Simulation summary

r²SCAN predicts that CeEr₃S₆ (P2₁/m) (at 600 K) has a lattice thermal conductivity of 1.8 W/(m·K), a κL (isotopically pure) of 1.8 W/(m·K), a lattice thermal conductivity at a grain size of 100 nm of 1.4 W/(m·K), a lattice thermal diffusivity (D_lat) of 1.0 mm²/s, a CV of 1.75 MJ/(m³ K) and an anharmonic phonon line width in % of frequency (heat-capacity-weighted average) of 3.7.
r²SCAN+rVV10 gives Rb₂PoI₆ (I4/m) an in-plane (ab) electron effective mass of 0.60 m_e and an effective mass of electrons along the crystallographic c axis of 0.48 m_e.
r²SCAN+U gives MgNiGe2O6 (C2/c) an incompressibility of 139 GPa.
r²SCAN+rVV10 predicts that Rb₂Sb₄S₇ (P2₁/c) has a rubidium electric field gradient (Vzz) of -2.69 ×10²¹ V/m², an EFG asymmetry parameter η at the Rb site of 0.30, a magnitude of CQ(Rb) of 8.69 MHz and a highest ν_NQR(Rb) of 4.41 MHz.
r²SCAN+U predicts that NaFeMo₂O₈ (C2/c) has an incompressibility of 39 GPa.
HSE gives Nb₂MoSe₂S₄ (Cm) a largest sphere-integrated Nb moment magnitude of 0.49 μ_B.
r²SCAN+rVV10 gives C₈H₅NO₃ (P2₁/c) an average Bader charge of C of 0.37 e, an average Bader charge of H of 0.13 e, an average Bader charge of O of -1.03 e and an average Bader charge of N of -0.54 e.
r²SCAN+rVV10 predicts that LaSc₃Te₆ (P2₁/m) has an effective mass of electrons of 0.86 m_e.
r²SCAN gives SrAuAl₄ (Cmcm) a width of the photon-energy range with hyperbolic dispersion of 0.00 eV and a mean imaginary dielectric constant ε₂ due to interband transitions at wavelengths of 800 to 2500 nm of 40.
r²SCAN gives SrIrPt (Imma) an unscreened intraband plasma energy of 4.04 eV, a minimum unscreened plasma energy over polarizations of 3.51 eV, a lowest volume plasmon energy Ep of 11.93 eV, a −ε1/ε2 at 633 nm of 0.57, an αs (opaque sample) of 35 % and a T_vis of a 10 nm film of 24 %.
r²SCAN+rVV10 gives P63/mmc Zr2InN(0001) on Pa-3 ZnSe2(110) (remark: this method failed a lab check: work of separation) an ideal work of separation of 3.53 J m-2.
r²SCAN gives Y6C2NSe3 (C2/m) a number of electrons in occupied 4p states per Se atom of 4.7 and a normalized first moment of the occupied Se 4p projected density of states about EF of -4.25 eV.
r²SCAN gives BaRhF₅ (P2₁2₁2₁) a shear modulus of 23.8 GPa, an elastic modulus (E) of 62.6 GPa, a negative ratio of transverse to axial strain of 0.31, a ρ of 5.61 g/cm³, a modulus of hydrostatic compression of 54.5 GPa and a universal anisotropy index A^U of 0.44.
r²SCAN gives ZnTa2N4 (Fd-3m) a zinc electric field gradient (Vzz) of 0.00 ×10²¹ V/m², a tantalum electric field gradient (Vzz) of -4.69 ×10²¹ V/m², an EFG asymmetry parameter η at the Ta site of 0.00, a magnitude of CQ(Ta) of 360 MHz, a highest ν_NQR(Ta) of 77.0 MHz and a nitrogen electric field gradient (Vzz) of 1.35 ×10²¹ V/m².
r²SCAN+rVV10 predicts that SnS₂ (R3̄m) has a hull distance of 0.0 meV/atom, a cohesive energy per atom of 3.73 eV per atom, a ρ of 4.37 g/cm³ and an E_form (SOC) of -0.515 eV per atom. In experiments on SnS2 (P-3m1), the cohesive energy is 3.49 eV per atom (heats of formation) and the formation enthalpy is -154 kJ/mol (298 K). In experiments on SnS2 (berndtite, P-3m1), the density is 4.5 g/cm³ (synthetic).
r²SCAN gives CaZn5 (Pnma) an imaginary part of the dielectric constant due to interband transitions at 0.5 eV of 82, an imaginary part of the dielectric constant due to interband transitions at 0.75 eV of 52, an imaginary part of the dielectric constant due to interband transitions at 1 eV of 34, an imaginary part of the dielectric constant due to interband transitions at 1.25 eV of 31, an imaginary part of the dielectric constant due to interband transitions at 1.5 eV of 27 and an imaginary part of the dielectric constant due to interband transitions at 2 eV of 28.
r²SCAN+rVV10 gives Sb₂TeS₂ (R3m) a calculated band gap of 0.80 eV.
r²SCAN gives PdAg4Au2 (Cmmm) a real relative permittivity (n² − k²) at 633 nm of -9.2 and an ε″(633 nm) of 9.0.
r²SCAN+rVV10 predicts that NbRu(101) deposited on cubic ZnS(110) has a smallest cross-interface atomic separation of 2.41 Å and an interface dipole potential of 0.16 eV.
r²SCAN gives Mg₂GeO₄ (Fd3̄m) (-2% biaxial strain in the (001) plane) an εs of 7.8.
r²SCAN gives Mn₂Pd₈Sn (C2/m) an incompressibility of 160 GPa.
r²SCAN shifted to the HSE06 gap+SOC predicts that Ca4BiAsO (I4mm) has a calculated offset of the absorption onset above the band gap of 0.20 eV, a direct absorption edge (α = 10 μm⁻¹) of 2.43 eV, an α at 589 nm (direct transitions only) of 5.3 per μm and an ideal PCE at 0.5 μm absorber thickness (direct transitions only) of 25.3 %.
r²SCAN predicts that V₂MnCoIr₂Ga₂ (P4̄m2) has a real relative permittivity (n² − k²) at 633 nm of 10 and an ε″(633 nm) of 18.
r²SCAN+D3(BJ) gives a freestanding sheet of CuSe₂Cl (P2₁/c) (3 layers) a cleavage energy of 0.34 J m-2.